crystal & space group & method & spin magnetization [T] \\
\hline
Al$_2$PtRhCo$_2$Mn$_2$ & P$\bar{4}$m2, tetragonal & r2SCAN with spin–orbit coupling & 1.05 \\